First-principles data

## LuTi2Se4 (C2/m)
r2SCAN results
mass density: 6.19 g/cc
formation energy ΔE_cp relative to the most competing phases: 47 meV/atom
E_coh: 4.97 eV atom⁻¹
DOS at E_F: 0.25 per eV per atom

## ScPdSn (Pnma)
PBE results
mass density: 7.43 g/cc
E_coh: 4.48 eV atom⁻¹
DOS at E_F: 0.51 per eV per atom